W(PO$_4$)N [P4mm] by DFT-r2SCAN → net moment per formula unit 0.00 μB
V2Se3Te [P3m1] by r²SCAN+rVV10 (remark: another spin order may be lower) → magnetic moment 2.33 μB per formula unit
Ru2CoNi [Pmmm] by DFT-r2SCAN (remark: another spin order may be lower) → magnetic moment 2.36 μB per formula unit
strontium magnesium zinc telluride (SrMg$_3$ZnTe$_5$) [P2$_1$3] by r²SCAN+rVV10 → magnetic moment per formula unit 0.00 μB
Pb2FeBiO6 [Fm-3m] by MS-B86bl (remark: another spin order may be lower) → magnetic moment 2.95 μB per formula unit
strontium titanium rhenium oxide (Sr$_8$Ti$_5$Re$_3$O$_{24}$) [P$\bar{1}$] by r²SCAN+U → total spin moment 0.00 μB/formula unit
PdAg intermetallic [P4/nmm] by DFT-PBEsol → total spin moment 0.00 μB per formula unit
Cr2N [P-31m] by vdW-DF2 (remark: in its own antiferromagnetic order) → magnetic moment 0.00 μB per formula unit
sigma-dinickel diphosphate by DFT-r2SCAN (remark: not the ground state) → total magnetic moment 4.00 μB per formula unit
CoTeO$_3$ (cobalt(II) tellurite) [Pnma] by N12 (remark: not the ground state) → total magnetic moment 3.0 μB per formula unit
Ba$_5$Ag$_2$Bi intermetallic [I4/mcm] by DFT-r2SCAN → total spin moment per formula unit 0.34 μB
PbHfTi2O8 [C2/c] by r²SCAN+rVV10 → magnetic moment 0.00 μB/formula unit
calcium copper cobalt nitride (Ca$_2$CuCoN$_2$) [Pmmm] by DFT-r2SCAN → total spin moment 0.00 μB per formula unit
Gd(HSO$_4$)$_3$ [P6$_3$] by DFT-r2SCAN → net magnetic moment 7.00 μB/formula unit
NaBa$_2$(BO$_3$)F$_2$ [P$\bar{4}$2$_1$m] by DFT-r2SCAN → net magnetic moment 0.00 μB per formula unit
barium uranium manganese oxide (Ba$_2$UMnO$_6$) [Fm$\bar{3}$m] by PBEsol+SOC → total spin moment 4.89 μB per formula unit
Co$_3$Fe intermetallic [Pm$\bar{3}$m] by DFT-PBE → magnetic moment per formula unit 7.19 μB
tantalum platinum carbide (Ta$_2$PtC) [P6$_3$/mmc] by DFT-r2SCAN → net magnetic moment 0.00 μB per formula unit
V$_2$Fe$_4$Ni$_3$Pt$_3$ intermetallic [I4/mmm] by optPBE-vdW (remark: another spin order may be lower) → magnetic moment 12.06 μB per formula unit
La2PdSe3 [Pnma] by r²SCAN+rVV10 → net magnetisation per formula unit 0.00 μB
SrPtCd intermetallic [P$\bar{6}$2m] by DFT-r2SCAN → total magnetic moment per formula unit 0.00 μB
LiHoGe2Te4 [Cmmm] by r²SCAN+rVV10 (remark: 4f moments left out) → magnetic moment 0.00 μB per formula unit
sodium palladium plutonium oxide (NaPd$_6$PuO$_8$) [Pm$\bar{3}$] by DFT-r2SCAN → magnetic moment 4.34 μB/formula unit
manganese silicide (Mn$_5$Si) [Cmmm] by PBEsol+SOC → total spin moment 3.09 μB/formula unit